Calculated properties

Crystal & Symmetry & Method & Result & lab value \\
\hline
V$_4$MnSi$_3$ & I4/mcm & r2SCAN & shear modulus 124 GPa; Young's modulus 306 GPa; Poisson ratio 0.23; density 5.62 g/cm³; hydrostatic bulk modulus 188 GPa; universal anisotropy index 0.23 & - \\
CsLaCdTe$_3$ & Cmcm & r2SCAN+rVV10 & shear modulus 11.7 GPa; Young's modulus 29.3 GPa; Poisson ratio 0.25; density 5.40 g/cm³; hydrostatic bulk modulus 18.4 GPa; universal anisotropy index 1.8 & density 5.404 g/cm³ (orthorhombic, calculated from X-ray cell) \\
Zn$_2$AuScO$_4$ & P$\bar{3}$m1 & r2SCAN & shear modulus 43 GPa; Young's modulus 119 GPa & - \\
La$_4$P$_3$F & Cmmm & r2SCAN+rVV10 & shear modulus 40.4 GPa; Young's modulus 102 GPa; Poisson ratio 0.26; density 5.44 g/cm³; hydrostatic bulk modulus 70.5 GPa; universal anisotropy index 0.66 & - \\
SrCaNi2P2 & P-3m1 & r2SCAN & shear modulus 48.1 GPa; Young's modulus 122 GPa; Poisson ratio 0.27; density 4.53 g/cm³; hydrostatic bulk modulus 87.2 GPa; universal anisotropy index 0.18 & - \\
C$_{36}$H$_{16}$N$_4$O$_2$ & P$\bar{1}$ & r2SCAN+rVV10 & shear modulus 5.4 GPa; Young's modulus 14.5 GPa; Poisson ratio 0.34; density 1.66 g/cm³; hydrostatic bulk modulus 14.2 GPa; universal anisotropy index 6.8 & - \\
YU$_2$Ni$_9$ & R$\bar{3}$m & r2SCAN & shear modulus 64 GPa; Young's modulus 170 GPa & - \\
Sc$_4$AuGa$_3$ & Pmm2 & r2SCAN & shear modulus 39.8 GPa; Young's modulus 103 GPa; Poisson ratio 0.30; density 6.16 g/cm³; hydrostatic bulk modulus 80.9 GPa; universal anisotropy index 4.3 & - \\
NaZnSb & P4/nmm & r2SCAN & shear modulus 15.1 GPa; Young's modulus 39.5 GPa; Poisson ratio 0.31; density 4.80 g/cm³; hydrostatic bulk modulus 34.2 GPa; universal anisotropy index 1.4 & - \\
W$_2$Mn$_2$Fe$_2$GaAl & P$\bar{4}$m2 & r2SCAN & shear modulus 101 GPa; Young's modulus 251 GPa; Poisson ratio 0.24; density 10.8 g/cm³; hydrostatic bulk modulus 164 GPa; universal anisotropy index 0.79 & - \\
La3Rh7Pd2 & R-3m & r2SCAN & shear modulus 46.9 GPa; Young's modulus 128 GPa; Poisson ratio 0.36; density 10.2 g/cm³; hydrostatic bulk modulus 154 GPa; universal anisotropy index 0.80 & - \\
Ca2GaVO6 & P21/c & r2SCAN & shear modulus 101 GPa; Young's modulus 258 GPa; Poisson ratio 0.27; density 4.62 g/cm³; hydrostatic bulk modulus 190 GPa; universal anisotropy index 0.09 & - \\
MnTe$_2$ & Pnnm & r2SCAN & shear modulus 22.4 GPa; Young's modulus 56.3 GPa; Poisson ratio 0.26; density 6.02 g/cm³; hydrostatic bulk modulus 37.7 GPa; universal anisotropy index 0.64 & bulk modulus 36 GPa (marcasite); MnTe2 (Pa-3): density 6.15 g/cm³ (from lattice constant) \\
Fe2CrAl & Fm-3m & r2SCAN & shear modulus 82.5 GPa; Young's modulus 205 GPa; Poisson ratio 0.24; density 6.57 g/cm³; hydrostatic bulk modulus 132 GPa; universal anisotropy index 1.1 & - \\
CrB-type YCo & Cmcm & r2SCAN+rVV10 & shear modulus 32 GPa; Young's modulus 83 GPa & - \\
SrSiF$_6$ & R$\bar{3}$m & r2SCAN & shear modulus 31.8 GPa; Young's modulus 83.1 GPa; Poisson ratio 0.31; density 4.10 g/cm³; hydrostatic bulk modulus 71.0 GPa; universal anisotropy index 0.59 & - \\
NiGaCrO$_4$ & P4$_1$22 & r2SCAN+U & shear modulus 89.8 GPa; Young's modulus 236 GPa; Poisson ratio 0.32; density 5.74 g/cm³; hydrostatic bulk modulus 214 GPa; universal anisotropy index 0.12 & - \\
Ba$_2$BiNbO$_6$ & C2/m & r2SCAN & shear modulus 45.0 GPa; Young's modulus 121 GPa; Poisson ratio 0.35; density 7.08 g/cm³; hydrostatic bulk modulus 134 GPa; universal anisotropy index 0.95 & - \\
Y$_5$Bi$_4$Te & I4/m & r2SCAN+rVV10 & shear modulus 38.1 GPa; Young's modulus 94.9 GPa; Poisson ratio 0.25; density 7.61 g/cm³; hydrostatic bulk modulus 62.1 GPa; universal anisotropy index 1.2 & - \\
IrAsS$_4$ & C2/m & r2SCAN+rVV10 & shear modulus 35.8 GPa; Young's modulus 86.2 GPa; Poisson ratio 0.21; density 5.69 g/cm³; hydrostatic bulk modulus 29.4 GPa; universal anisotropy index 6.7 & - \\
Sr$_4$Ga$_7$Al$_3$Ge$_{13}$ & P$\bar{4}$3n & r2SCAN & shear modulus 18 GPa; Young's modulus 49 GPa & - \\
C$_5$H$_6$O$_6$U & P2$_1$/c & r2SCAN+rVV10 & shear modulus 9.9 GPa; Young's modulus 25.6 GPa; Poisson ratio 0.30; density 3.53 g/cm³; hydrostatic bulk modulus 16.1 GPa; universal anisotropy index 5.5 & - \\
ullmannite (NiSbS) & - & r2SCAN & shear modulus 56.7 GPa; Young's modulus 143 GPa; Poisson ratio 0.27; density 6.76 g/cm³; hydrostatic bulk modulus 102 GPa; universal anisotropy index 0.09 & density 6.7 g/cm³ (ullmannite) \\
La$_2$GeAs & Cmcm & r2SCAN & shear modulus 38 GPa; Young's modulus 95 GPa & - \\